Simulation summary

| Crystal | Space group | System | Functional | Remark | Result |
|---|---|---|---|---|---|
| Zn<sub>3</sub>Pt<sub>4</sub>Ti | Pmma, no. 51 | - | r2SCAN | - | electronic density of states at the Fermi level N(E<sub>F</sub>) 0.28 per eV per atom |
| MnMg<sub>2</sub>F<sub>6</sub> | P-31m, no. 162 | at 300 K | r2SCAN+U | - | κ<sub>L</sub> 8.1 W/(m·K); k<sub>L</sub> (no isotope scattering) 8.2 W/(m·K); lattice thermal conductivity at a grain size of 100 nm 6.1 W/(m·K); thermal diffusivity of the lattice 2.7 mm²/s; isochoric heat capacity per unit volume 2.98 MJ/(m³ K); specific-heat-weighted anharmonic phonon linewidth in percent of frequency 1.7 |
| RuV<sub>2</sub>NbN<sub>4</sub> | P3m1, no. 156 | - | AM05 | - | near-Fermi-level density of states (DOS, window half-width ≈ 0.2 eV) 0.557 states/eV per atom |
| Ni<sub>4</sub>Ti<sub>3</sub>Sb<sub>4</sub> | I-42m, no. 121 | - | r2SCAN+SOC | The undoped crystal's own electrons and holes change the coefficient by 10 μV/K or more up to 10¹⁸ per cm³ at 600 K and up to 10²⁰ at 900 K, and the second set's often at heavier doping and lower temperature too. Those values, of which some even have their sign reversed, hang on the gap, and on giving electrons and holes the same relaxation time. HSE06 gives these bands a gap of 0.81 eV | thermoelectric power of the undoped crystal at 600 K with density-of-states scattering -204 μV K⁻¹; thermoelectric power of the undoped crystal at 900 K with density-of-states scattering -202 μV K⁻¹ |
| SnZn<sub>2</sub>Pt<sub>3</sub> | P-3m1, no. 164 | on the lattice of Co3Zn2Sn | PBEsol | - | average nearest-neighbor distance ⟨d<sub>NN</sub>⟩ 2.476 angstrom; avg. 1NN shell distance (Pt site) 2.668 angstrom |
| Cm ScAl3N4(010) on Fm-3m Au(111) | - | - | r2SCAN+rVV10 | an idealized interface; this method failed its lab check | relaxed-ion inverse interface capacitance -1.2 m²/F; static EOT adder with relaxed ions -0.4 angstrom |
| Cu<sub>2</sub>BS<sub>3</sub> | Cc, no. 9 | at 600 K | r2SCAN | metallic, and in good metals electrons carry most of the heat; the lattice part leaves out scattering by electrons, so may be too high | κ<sub>L</sub> 4.3 W/(m·K); k<sub>L</sub> (no isotope scattering) 4.4 W/(m·K); lattice thermal conductivity at a grain size of 100 nm 2.6 W/(m·K); thermal diffusivity of the lattice 1.7 mm²/s; isochoric heat capacity per unit volume 2.59 MJ/(m³ K); specific-heat-weighted anharmonic phonon linewidth in percent of frequency 4.0 |
| PdLi<sub>2</sub>Sb | F-43m, no. 216 | - | r2SCAN | - | elastic tensor component C<sub>11</sub> 89.4 GPa; elastic tensor component C<sub>12</sub> 65.1 GPa; elastic tensor component C<sub>44</sub> 58.7 GPa |
| Sc<sub>2</sub>CaTe<sub>4</sub> | P2/m, no. 10 | - | Boltzmann equation in r2SCAN+rVV10 | - | off-diagonal share of the lattice thermal conductivity at 300 K from r2SCAN Boltzmann transport 3.06 %; ratio of κ<sub>L</sub> in the most conductive direction to that in the least conductive at 300 K (Boltzmann transport, r²SCAN) 2.09; smallest eigenvalue of the κ<sub>L</sub> tensor at 300 K (r2SCAN-BTE) 2.77 W/(m·K); average frequency-normalised phonon linewidth at 300 K (Boltzmann transport, r2SCAN) 1.61 %; average lattice thermal conductivity at 300 K (r2SCAN+rVV10) 4.46 W/(m·K) |
| InZr<sub>3</sub> | P6<sub>3</sub>/mmc, no. 194 | - | PBEsol | - | formation energy per atom -0.28 eV per atom |
| Fe2Co | Cmmm | - | r2SCAN | - | unscreened Drude plasma energy 6.60 eV; minimum Drude plasma frequency over polarization directions 6.51 eV; energy of the lowest plasmon mode 7.01 eV; Q<sub>LSP</sub> (−ε′/ε″) at 633 nm 0.15; fraction of incident sunlight absorbed by an opaque specimen 36 %; luminous transmittance of a 10 nm thick film 24 % |
| Si<sub>15</sub>C<sub>16</sub>P | I-43m, no. 217 | (411) face | r2SCAN | - | surface energy σ 3.43 J/m2 |
| B19 PtV | - | +2.4% uniaxial strain along [100] | LDA | - | Fermi-surface average of v<sub>F</sub> 3.232 10⁵ m/s; strain energy E<sub>s</sub> 9.982 meV per atom; uniaxial stress (tension positive) 9.405 GPa |
| La<sub>2</sub>K<sub>3</sub>AsS<sub>2</sub> | R-3m, no. 166 | spin-orbit: if heavy | isotropic Eliashberg theory in r2SCAN | - | superconducting critical temperature T<sub>c</sub> (isotropic Migdal–Eliashberg, r2SCAN, with any spin–orbit coupling correction) 0.0 K |
| RuTlNaCl<sub>6</sub> | C2, no. 5 | - | r2SCAN+rVV10 | - | first-neighbor distance r(Ru–Cl) 2.31 angstrom; first-neighbor distance r(Na–Cl) 2.71 angstrom; first-neighbor distance r(Tl–Cl) 3.08 angstrom |
| AlInP<sub>2</sub> | P-4m2, no. 115 | -3% biaxial strain in the (100) plane | LDA | - | volume 21.5 A^3/atom |